TiNbSe2Te2 in Pm by optB88-vdW -> cell volume 156.2 Å³, number of formula units Z 1
Hf2WCu in P4/mmm by DFT-r2SCAN -> cell volume 70.46 Å³, number of atoms in the cell 4, volume per atom 17.61 Å³
Cd4SnTe5 in Imm2 by DFT-r2SCAN -> cell volume (Z = 2) 744.6 Å³, volume per atom 37.23 Å³
LiNiTe2 in R-3m by AM05 -> cell volume (hexagonal axes) 250.5 Å³, number of atoms in the cell 12
Mg2Nb2O7 in C2/m by DFT-PBEsol -> cell volume 296.4 Å³, number of formula units Z 2
KRb2Cu3As2 in R-3m by DFT-r2SCAN -> cell volume (hexagonal axes) 639.1 Å³, number of atoms in the cell 24
orthorhombic molybdenum hexafluoride by r2SCAN+U+rVV10 -> cell volume (28 atoms) 375.2 Å³
defect chalcopyrite manganese thiogallate by r2SCANh -> cell volume 306.7 Å³, number of atoms in the cell 14
Ba2TlNbO6 in R-3 by DFT-r2SCAN -> cell volume (hexagonal axes) 449.2 Å³, number of formula units Z 3
Al3P2As in P3m1 by PBE+D3 -> cell volume 128.6 Å³, number of formula units Z 1
Mg2La3YO8 in Amm2 by MACE-MPA-0 (machine-learned potential) -> cell volume 376.5 Å³, number of atoms in the cell 28
RhGa3 in P42/mnm by DFT-r2SCAN -> cell volume (16 atoms) 276.5 Å³
CsRbHfBr6 in I-4 by PET-MAD-S 1.6 (machine-learned potential) -> cell volume 633.4 Å³, number of formula units Z 2
BiCl3 (bismuth chloride) in R-3 by HSE06+D3 -> cell volume (hexagonal axes) 727.0 Å³, number of atoms in the cell 24
Zr4PbCdC2 in P-6m2 by MS-B86bl -> cell volume (8 atoms) 148.0 Å³
BaCa3Pd in I4mm by PET-OMat-S (machine-learned potential) -> cell volume 401.2 Å³, number of formula units Z 2, volume per atom 40.12 Å³